DFT results

Crystal; Symmetry; Theory; Result
KLaTi2O6; P4/mmm; DFT-PBE; "volume of the unit cell 121.8 Å³; number of formula units Z 1"
Sc2FeIr9; P4/mmm; DFT-r2SCAN; "volume of the unit cell 175.6 Å³; number of formula units Z 1"
NaOH; R3m; BLYP; "volume of the unit cell (hexagonal axes) 99.23 Å³; number of formula units Z 3"
SeTe5Y4; #12; MACE-MPA-0 (machine-learned potential); "volume of the unit cell 690.0 Å³; number of atoms in the cell 20"
NiZnAl2; P21/m; DFT-PBE; volume of the unit cell (8 atoms) 114.7 Å³
GdLa3O; #123; DFT-HSE06; volume of the unit cell (Z = 1) 141.9 Å³
AlBN2; #160; PET-OMAD-S (machine-learned potential); "volume of the unit cell (hexagonal axes) 98.45 Å³; number of formula units Z 3"
V9S8; P1; DFT-r2SCAN; "volume of the unit cell 253.2 Å³; number of atoms in the cell 17; volume per atom 14.90 Å³"